Compound & Symmetry & Case & Theory & Result \\
\hline
trigonal Ba3MgRu2O9 & P-3m1 & at a temperature of 300 K & r²SCAN & κL ∥ a (within one 100 nm grain) 4.3 W/(m K); phonon thermal conductivity in the b direction inside one 100 nm grain 4.3 W/(m K); lattice contribution to the thermal conductivity along c within one grain of size 100 nm 4.0 W/(m K) \\
BaMg2V2O8 & I41/acd & at 600 K & r²SCAN & κL ∥ a (within one 100 nm grain) 1.5 W/(m K); phonon thermal conductivity in the b direction inside one 100 nm grain 1.5 W/(m K); lattice contribution to the thermal conductivity along c within one grain of size 100 nm 2.3 W/(m K) \\
AgCuF6 & P312 & at 600 K & r²SCAN & κL ∥ a (within one 100 nm grain) 2.6 W/(m K); phonon thermal conductivity in the b direction inside one 100 nm grain 2.6 W/(m K); lattice contribution to the thermal conductivity along c within one grain of size 100 nm 4.9 W/(m K) \\
orthorhombic CsCdP3O9 & Pnma & at a temperature of 300 K & r²SCAN & κL ∥ a (within one 100 nm grain) 0.59 W/(m K) \\
YAgHfS4 & Imma & at 300 K & r²SCAN & κL ∥ a (within one 100 nm grain) 1.4 W/(m K); phonon thermal conductivity in the b direction inside one 100 nm grain 1.3 W/(m K); lattice contribution to the thermal conductivity along c within one grain of size 100 nm 1.2 W/(m K) \\
monoclinic AgCuGaF6 & C2/c & at a temperature of 300 K & r²SCAN & κL ∥ a (within one 100 nm grain) 1.3 W/(m K); phonon thermal conductivity in the b direction inside one 100 nm grain 1.4 W/(m K); lattice contribution to the thermal conductivity along c within one grain of size 100 nm 0.68 W/(m K) \\
AgInGeTe4 & I-4 & at 300 K & r2SCAN+rVV10 & κL ∥ a (within one 100 nm grain) 1.5 W/(m K); phonon thermal conductivity in the b direction inside one 100 nm grain 1.5 W/(m K); lattice contribution to the thermal conductivity along c within one grain of size 100 nm 1.1 W/(m K) \\
triclinic Y3BiO7 & P-1 & at a temperature of 600 K & r²SCAN & κL ∥ a (within one 100 nm grain) 1.6 W/(m K); phonon thermal conductivity in the b direction inside one 100 nm grain 1.7 W/(m K); lattice contribution to the thermal conductivity along c within one grain of size 100 nm 1.8 W/(m K) \\